First-principles data

Task: estimate the DFT-r2SCAN result for rhombohedral CsMg(N3)3 (No. 166).
Answer: conventional cell volume (hexagonal axes, 33 atoms) 593.7 Å³

Q: What does MACE-MPA-0+D3(BJ) (machine-learned potential) give for monoclinic Sn3S2Se4 (No. 12)?
A: The volume of the unit cell is 438.0 Å³, the number of formula units Z is 2 and the volume per atom is 24.33 Å³.

Q: What does DFT-PBEsol give for cubic MoPtAgAl (No. 216)?
A: The unit cell volume is 246.4 Å³ and the number of atoms in the cell is 16.

Task: estimate the DFT-PBEsol result for trigonal InSiCN (No. 156).
Answer: conventional cell volume (Z = 1) 50.18 Å³

Task: estimate the r2SCAN+rVV10 result for trigonal Cs3Rh2I9 (No. 164).
Answer: cell volume V (14 atoms) 530.0 Å³

Task: estimate the DFT-r2SCAN result for VPt3 (Pm-3m).
Answer: cell volume V 59.42 Å³ and number of formula units Z 1

Task: estimate the HISS result for orthorhombic niobium carbide (No. 71).
Answer: unit cell volume (4 atoms) 43.75 Å³

Task: estimate the DFT-HSE06 result for cubic IrSn2 (No. 225).
Answer: cell volume 253.1 Å³, number of formula units Z 4 and volume per atom 21.09 Å³

Task: estimate the CHGNet 0.3.0 (machine-learned potential) result for BAlN2 (P3m1).
Answer: volume of the conventional unit cell 32.85 Å³ and number of formula units Z 1

Task: estimate the DFT-r2SCAN result for defect chalcopyrite zinc indium telluride.
Answer: cell volume V (14 atoms) 480.9 Å³

Q: What does r2SCAN+U give for rhombohedral NiHf(BO3)2 (No. 148)?
A: The unit-cell volume (hexagonal axes, Z = 3) is 290.1 Å³.

Q: What does DFT-r2SCAN give for cubic magnesium chromite (No. 227)?
A: The unit cell volume (56 atoms) is 578.5 Å³.

Q: What does r2SCAN+rVV10 give for cubic Nb6NiPd (No. 200)?
A: The cell volume is 133.4 Å³ and the number of formula units Z is 1.

Q: What does DFT-r2SCAN give for trigonal Ga6N5As (No. 157)?
A: The unit cell volume (Z = 1) is 154.3 Å³.

Q: What does DFT-PBE give for rhombohedral PbPtF6 (No. 166)?
A: The unit cell volume (hexagonal axes, 24 atoms) is 347.5 Å³.

Q: What does DFT-PBE give for C54 TiSi2 (Fddd)?
A: The unit cell volume is 341.8 Å³ and the number of formula units Z is 8.

Task: estimate the rev-vdW-DF2 result for monoclinic In3Ga3Se4Te2 (No. 8).
Answer: unit cell volume (24 atoms) 711.2 Å³

Task: estimate the WC result for orthorhombic LaScTa2O8 (No. 21).
Answer: unit-cell volume 355.9 Å³, number of atoms in the cell 24 and volume per atom 14.83 Å³

Task: estimate the DFT-PBEsol result for Pb3SiGe4 (Pmm2).
Answer: unit cell volume (Z = 1) 228.8 Å³

Q: What does DFT-PBE give for LuCo4B4 (P42/nmc)?
A: The volume of the unit cell is 171.7 Å³ and the number of atoms in the cell is 18.

Q: What does DFT-PBEsol give for rock salt scandium phosphide?
A: The unit cell volume (Z = 4) is 144.8 Å³ and the volume per atom is 18.11 Å³.

Task: estimate the DFT-r2SCAN result for hexagonal NiZn2Al (No. 194).
Answer: unit-cell volume (Z = 2) 108.6 Å³ and volume per atom 13.58 Å³

Q: What does DFT-r2SCAN give for ThSc (P4/mmm)?
A: The cell volume V (Z = 1) is 57.07 Å³.

Task: estimate the MS2 result for C15 SrIr2.
Answer: volume of the conventional unit cell (Z = 8) 449.1 Å³

Q: What does DFT-r2SCAN give for cubic K3WS4 (No. 217)?
A: The conventional cell volume (16 atoms) is 455.6 Å³ and the volume per atom is 28.48 Å³.

Task: estimate the r2SCAN+rVV10 result for rock salt manganese telluride (No. 225).
Answer: volume of the unit cell 194.5 Å³ and number of formula units Z 4

Q: What does DFT (LDA) give for trigonal SrPtTeO6 (No. 149)?
A: The volume of the unit cell is 122.1 Å³, the number of atoms in the cell is 9 and the volume per atom is 13.57 Å³.

Task: estimate the DFT (LDA) result for WMo (P21/m).
Answer: cell volume V 61.19 Å³ and number of formula units Z 2

Task: estimate the DFT-PBEsol result for tetragonal Ta2HfC3 (No. 139).
Answer: cell volume V (Z = 2) 135.9 Å³ and volume per atom 11.32 Å³

Task: estimate the DFT-r2SCAN result for CdMn2O4 (I41/amd).
Answer: volume of the conventional unit cell (Z = 4) 333.5 Å³

Q: What does DFT-PBEsol give for Ce2CuS4 (I4/mmm)?
A: The cell volume (14 atoms) is 281.0 Å³.

Q: What does r2SCAN+rVV10 give for rhombohedral scandium iodate (No. 148)?
A: The conventional cell volume (hexagonal axes) is 1139 Å³ and the number of formula units Z is 6.